Formula  Symmetry  Functional  Unit cell volume (Z = 4) [Å³]  Volume per atom [Å³]
Sn3C  No. 44  LDA  390.5  24.40